Computed values

MACE-MPA-0 (machine-learned potential) run on CoV2Ti in Immm finished: volume of the conventional unit cell = 106.7 Å³, number of formula units Z = 2
BLYP run on PdBe5 in F-43m finished: volume of the conventional unit cell (Z = 4) = 219.1 Å³
DFT-r2SCAN run on K3Er2(PO4)3 in C2/c finished: volume of the conventional unit cell = 1189 Å³, number of atoms in the cell = 80
DFT-r2SCAN run on Th3LaN4 in Cmmm finished: volume of the conventional unit cell = 281.0 Å³, number of atoms in the cell = 16, volume per atom = 17.56 Å³
PET-OMAD-S (machine-learned potential) run on Nb3ZrCN3 in Amm2 finished: volume of the conventional unit cell (Z = 2) = 176.1 Å³
DFT-r2SCAN run on GaVTi2 in Fm-3m finished: volume of the conventional unit cell (Z = 4) = 249.6 Å³
MACE-MPA-0 (machine-learned potential) run on Ga4P3Sb in P3m1 finished: volume of the conventional unit cell = 184.4 Å³, number of atoms in the cell = 8, volume per atom = 23.05 Å³
SevenNet-0 (machine-learned potential) run on ScYAl2O6 in P-3m1 finished: volume of the conventional unit cell = 113.3 Å³, number of atoms in the cell = 10
DFT-r2SCAN run on CdSc2S4 in Fd-3m finished: volume of the conventional unit cell (Z = 8) = 1250 Å³, volume per atom = 22.33 Å³
DFT-PBEsol run on KScBi2O6 in R3 finished: volume of the conventional unit cell (hexagonal axes, 30 atoms) = 446.9 Å³
DFT-PBEsol run on TiCuAl in P3m1 finished: volume of the conventional unit cell (Z = 1) = 43.30 Å³
SevenNet-0 (machine-learned potential) run on AuNiSe2 in Amm2 finished: volume of the conventional unit cell = 530.0 Å³, number of formula units Z = 6
DFT-PBEsol run on tricobalt nitride (Co3N) in P-6m2 finished: volume of the conventional unit cell (4 atoms) = 36.66 Å³
DFT (LDA) run on Al2AgMgSr in Imm2 finished: volume of the conventional unit cell = 221.0 Å³, number of formula units Z = 2, volume per atom = 22.10 Å³
DFT-r2SCAN run on ZrScP2 in R-3m finished: volume of the conventional unit cell (hexagonal axes, Z = 3) = 223.3 Å³
PET-OMat-S (machine-learned potential) run on CoLiC4O4 in P-43m finished: volume of the conventional unit cell (Z = 1) = 178.8 Å³